{"compound": "Sc2ZrPdPt2", "space_group": "C2/c", "system": "+2% equibiaxial strain in (001)", "method": "SevenNet-0 (machine-learned potential)", "energy relative to the unstrained cell [meV/atom]": 6.678, "mean in-plane stress, positive in tension [GPa]": 2.691}
{"compound": "Ba2SrGa2Al3", "space_group": "P6_3/mmc", "method": "r2SCAN", "states at the Fermi level per eV per atom of its element (Ba 5d)": 0.56, "states at the Fermi level per eV per atom of its element (Sr 4d)": 0.16, "states at the Fermi level per eV per atom of its element (Ga 4s)": 0.023, "states at the Fermi level per eV per atom of its element (Ga 4p)": 0.52, "states at the Fermi level per eV per atom of its element (Al 3p)": 0.35}
{"compound": "La3Cr2N6", "space_group": "I4/mmm", "system": "(101) surface, outermost layer CrN, subsurface N", "method": "r2SCAN", "tensile surface stress averaged over directions [N/m]": 2.3}
{"compound": "cobaltite (cobalt arsenic sulfide)", "method": "r2SCAN", "mean phonon frequency (Co) [cm-1]": 262, "mean phonon frequency (As) [cm-1]": 213, "mean phonon frequency (S) [cm-1]": 331}
{"compound": "L21 NbFe2Al", "system": "+1% equibiaxial strain in (110)", "method": "HSE06", "calculated band gap [eV]": 1.02}
{"compound": "MgCrPd6", "space_group": "Pmmm", "method": "r2SCAN+rVV10", "density of states within about 0.4 eV of the Fermi level [states/eV per atom]": 0.914, "largest spin moment on one atom [μB]": 3.470}
{"compound": "Hf3TiC4", "space_group": "Cmmm", "method": "r2SCAN", "states at Fermi level with spin-orbit coupling [per eV per atom]": 0.12, "cohesive energy with spin-orbit coupling [eV/atom]": 7.67}
{"compound": "La6IrTe5", "space_group": "C2/m", "method": "r2SCAN+rVV10", "states at the Fermi level per eV per atom of its element (La 5d)": 0.84, "states at the Fermi level per eV per atom of its element (La 4f)": 0.093, "states at the Fermi level per eV per atom of its element (Ir 5d)": 0.19, "states at the Fermi level per eV per atom of its element (Te 5s)": 0.003, "states at the Fermi level per eV per atom of its element (Te 5p)": 0.066}
{"compound": "C12H8N2NaO8P", "space_group": "P-1", "method": "r2SCAN+rVV10", "energy above hull [meV/atom]": 414, "cohesive energy [eV/atom]": 5.10, "density [g/cm³]": 1.86}
{"compound": "Ti4SiN2", "space_group": "Cmcm", "method": "r2SCAN", "density [g/cm³]": 4.86, "energy above competing phases [meV/atom]": 49, "cohesive energy [eV/atom]": 6.14, "states at Fermi level [per eV per atom]": 0.51}
{"compound": "Ti6IrCu", "space_group": "I4/mmm", "method": "PBEsol", "formation energy [eV/atom]": -0.30}
{"compound": "C11H11FN2O", "space_group": "P21", "method": "HSE06", "calculated band gap [eV]": 4.97}
{"compound": "Y5Al3", "space_group": "I4/mcm", "method": "r2SCAN", "nearest neighbours (Al–Al) [Å]": 2.91, "nearest neighbours (Y–Y) [Å]": 2.91, "nearest neighbours (Y–Al) [Å]": 3.09}
{"compound": "MgNbRuIn", "space_group": "F-43m", "method": "r2SCAN", "static dielectric constant": 53.5}
{"compound": "ZnInGaO4 (indium gallium zinc oxide)", "space_group": "R3m", "system": "substitutional Si impurity at the Zn site (SiZn), defect formation energy minimized over growth conditions", "method": "r2SCAN with HSE06 band edges", "remark": "further charges may be stable", "formation energy with Fermi level at valence band top (charge +2) [eV]": -5.15, "formation energy with Fermi level at valence band top (charge +1) [eV]": -2.25, "formation energy with Fermi level at valence band top (charge 0) [eV]": 0.73}
{"compound": "NiRh2Pt9", "space_group": "P4/mmm", "method": "r2SCAN", "volume [Å³/atom]": 14.8}
{"compound": "chalcopyrite magnesium silicon phosphide", "system": "P vacancy (VP)", "method": "the study of a defect in HSE06 (with r2SCAN's lattice and size correction)", "defect's donor level by HSE06, below the conduction-band bottom [eV]": 0.89, "defect's acceptor level by HSE06, above the valence-band top [eV]": 1.45, "distance of the anion vacancy's deepest level from a band edge, by HSE06 [eV]": 0.89}
{"compound": "Na2HfTe3O12", "space_group": "R-3m", "method": "r2SCAN", "field gradient Vzz (Na) [×10²¹ V/m²]": 0.62, "field gradient's asymmetry (Na)": 0.00, "quadrupole coupling size (Na) [MHz]": 1.56, "highest NQR line (Na) [MHz]": 0.778, "field gradient Vzz (Hf) [×10²¹ V/m²]": -8.79, "field gradient's asymmetry (Hf)": 0.00}
{"compound": "K5SrNbP4", "space_group": "Cc", "method": "r2SCAN+rVV10", "electron density of states mass [m_e]": 4.1, "effective density of conduction states at 300 K [per cm³]": 2.1e+20, "distance to the next conduction band [eV]": 0.20, "hole mass [m_e]": 9.0, "hole density of states mass [m_e]": 9.1, "effective density of valence states at 300 K [per cm³]": 6.9e+20}
{"compound": "Ba2ZnP2", "space_group": "Ibam", "system": "(011) surface", "method": "r2SCAN+rVV10", "surface energy [J/m2]": 0.69}
{"compound": "Y2RuIrGa4", "space_group": "Amm2", "method": "r2SCAN", "unscreened plasma energy of free electrons [eV]": 4.20, "least unscreened plasma energy over polarisations [eV]": 3.48, "lowest plasmon [eV]": 16.00, "sunlight absorbed by an opaque piece [%]": 42, "daylight through a 10 nm film [%]": 30, "width of hyperbolic range [eV]": 0.00}
{"compound": "LaIr2SnAs", "space_group": "P4/nmm", "method": "r2SCAN", "unscreened plasma energy of free electrons [eV]": 3.54, "least unscreened plasma energy over polarisations [eV]": 2.50, "lowest plasmon [eV]": 16.39, "sunlight absorbed by an opaque piece [%]": 49, "daylight through a 10 nm film [%]": 34, "width of hyperbolic range [eV]": 0.00}
{"compound": "TiVNi", "space_group": "P4/nmm", "method": "r2SCAN", "nearest neighbours (V–V) [Å]": 2.49, "nearest neighbours (Ti–Ni) [Å]": 2.50}
{"compound": "Mg2HgCdSe4", "space_group": "I-42m", "method": "r2SCAN+rVV10 with independent particles and HSE06's gap, where absorption reaches 1 per μm", "photon energy at which absorption reaches 1 per μm [eV]": 2.02}